Computed values

Within r2SCAN, WFeP8 [P-31c] is found to have a number of electrons in occupied 5d states per W atom of 5.4, a band center ε_5d − E_F of occupied W states of -2.54 eV, a number of electrons in occupied 3d states per Fe atom of 7.1, a band center ε_3d − E_F of occupied Fe states of -1.75 eV, a number of electrons in occupied 3p states per P atom of 3.4 and a band center ε_3p − E_F of occupied P states of -4.75 eV.
Within HSE06, Zn4SSe3 [Pmm2] is found to have a calculated minimum vertical band gap of 2.476 eV and a harmonic mean of the directional hole effective masses of 0.357 m₀.
Sc4In2O9 [P-3c1] was studied in the Bethe-Salpeter equation (on r2SCAN's bands), where its lowest singlet exciton binding energy from the Bethe–Salpeter equation equals 0.344 eV, its exciton singlet–triplet splitting equals 75.0 meV, its first bright exciton's oscillator strength in its most strongly absorbed polarisation equals 4.2 per nm³, its first bright exciton's total oscillator strength equals 2.769 per nm³, its splitting between the lowest singlet and the first non-dark singlet equals 0.000 meV and its energy of the first bright exciton relative to the lowest singlet exciton equals 95 meV.
Within r2SCAN, ErPa4O10 [I4/m] is found to have a d_NN(Pa–O) of 2.33 angstrom and a d_NN(Er–O) of 2.36 angstrom.